formula  space group  system  theory  result
La2AuGa2  C2/m  -  r2SCAN  ΔEf -0.8 eV atom⁻¹
bixbyite gadolinium(III) oxide  -  temperature: 300  Boltzmann equation in PET-OMat, on a structure that the potential relaxed and DFT didn't  phonon ⟨Γ/ω⟩ at 300 K (MLIP, BTE) 1.96 %; wave-like tunneling fraction of κL at 300 K from the Boltzmann transport equation with a machine learning potential 9.36 %; Γ_4ph/Γ_total of heat-carrying modes (300 K, BTE, ML potential) 3.2 %; Λ at κ_cum/κL = 0.5 (MLP-based phonon BTE, 300 K) 124.8 nm
ZrPd₂Au  No. 59  -  r2SCAN  product of resistivity and electron mean free path along the least favourable axis 22.1 ×10⁻¹⁶ Ω m²
ordered Ba₀.₅Sr₂.₅As₂  No. 12  -  r²SCAN+rVV10  energy spacing of the two uppermost valence bands 0.93 eV